Simulation summary

When CoNaFr₂H₆ (P-3m1) is calculated with r2SCAN, the theoretical least direct gap slope with log volume is -4.77 eV and the hydrostatic bulk modulus is 13.2 GPa. When HoTlSe₂ (R-3m) is calculated with r²SCAN+rVV10 (remark: 4f levels left out), the theoretical least direct gap slope with log volume is 0.76 eV and the hydrostatic bulk modulus is 47.1 GPa. We ran r²SCAN+rVV10 on Fr2AgScBr6 (Fm-3m) and found that its theoretical least direct gap slope with log volume is 1.07 eV and its hydrostatic bulk modulus is 29.5 GPa. When Pt₃Hf₃As₄ (I-43d) is calculated with r2SCAN, the theoretical least direct gap slope with log volume is -1.75 eV and the hydrostatic bulk modulus is 160 GPa.